DFT results

| Formula | Space group | Theory | Result |
|---|---|---|---|
| ilmenite cadmium titanate | - | r²SCAN | mean vibrational wavenumber of the Cd sublattice 129 cm-1; mean vibrational wavenumber of the Ti sublattice 313 cm-1; mean vibrational wavenumber of the O sublattice 423 cm-1 |
| monoclinic Mg2Te2O7 | No. 8 | r²SCAN | mean vibrational wavenumber of the Mg sublattice 318 cm-1; mean vibrational wavenumber of the Te sublattice 216 cm-1; mean vibrational wavenumber of the O sublattice 447 cm-1 |
| Ca3PN | Pnma | r²SCAN | mean vibrational wavenumber of the Ca sublattice 189 cm-1; mean vibrational wavenumber of the P sublattice 190 cm-1; mean vibrational wavenumber of the N sublattice 393 cm-1 |
| tetragonal MnAu4 | No. 87 | r²SCAN | mean vibrational wavenumber of the Mn sublattice 149 cm-1; mean vibrational wavenumber of the Au sublattice 87 cm-1 |
| rhombohedral VW4Se10 | No. 160 | r²SCAN+rVV10 | mean vibrational wavenumber of the V sublattice 259 cm-1; mean vibrational wavenumber of the W sublattice 165 cm-1; mean vibrational wavenumber of the Se sublattice 194 cm-1 |
| kermesite (Sb2OS2) | P-1 | r²SCAN+rVV10 | mean vibrational wavenumber of the Sb sublattice 127 cm-1; mean vibrational wavenumber of the O sublattice 414 cm-1; mean vibrational wavenumber of the S sublattice 221 cm-1 |
| orthorhombic Sr3MnAs3 | No. 62 | r²SCAN+rVV10 | mean vibrational wavenumber of the Sr sublattice 110 cm-1; mean vibrational wavenumber of the Mn sublattice 168 cm-1; mean vibrational wavenumber of the As sublattice 129 cm-1 |
| Ba2Cu3O5 | Immm | r²SCAN | centroid of the phonon DOS 244 cm-1; TD derived from the average phonon frequency 468 K; max. phononic bandgap width 0 cm-1; zero-point energy (ZPE) 45.4 meV atom⁻¹; specific heat capacity at constant volume cV (T = 298 K) 0.399 J/(g K) |
| rhombohedral CuGeAsS | No. 160 | r²SCAN | mean vibrational wavenumber of the Cu sublattice 124 cm-1; mean vibrational wavenumber of the Ge sublattice 192 cm-1; mean vibrational wavenumber of the As sublattice 180 cm-1; mean vibrational wavenumber of the S sublattice 271 cm-1 |
| monoclinic Rb2PaF7 | No. 15 | r²SCAN | mean vibrational wavenumber of the Rb sublattice 82 cm-1; mean vibrational wavenumber of the Pa sublattice 145 cm-1; mean vibrational wavenumber of the F sublattice 264 cm-1 |
| orthorhombic TmCuB5O10 | No. 72 | r²SCAN | mean vibrational wavenumber of the Tm sublattice 133 cm-1; mean vibrational wavenumber of the Cu sublattice 210 cm-1; mean vibrational wavenumber of the B sublattice 893 cm-1; mean vibrational wavenumber of the O sublattice 552 cm-1 |
| orthorhombic AgCu4F7 | No. 44 | r²SCAN | mean vibrational wavenumber of the Ag sublattice 63 cm-1; mean vibrational wavenumber of the Cu sublattice 187 cm-1; mean vibrational wavenumber of the F sublattice 269 cm-1 |
| YbGa2 | P63/mmc | r²SCAN | mean vibrational wavenumber of the Yb sublattice 90 cm-1; mean vibrational wavenumber of the Ga sublattice 147 cm-1 |
| CaC6 | R-3m | r²SCAN | mean vibrational wavenumber of the Ca sublattice 157 cm-1; mean vibrational wavenumber of the C sublattice 845 cm-1 |
| hexagonal RbAgTe | No. 194 | r²SCAN+rVV10 | mean vibrational wavenumber of the Rb sublattice 74 cm-1; mean vibrational wavenumber of the Ag sublattice 82 cm-1; mean vibrational wavenumber of the Te sublattice 94 cm-1 |
| boron carbide (B13C2) | - | r²SCAN | mean vibrational wavenumber of the B sublattice 677 cm-1; mean vibrational wavenumber of the C sublattice 807 cm-1 |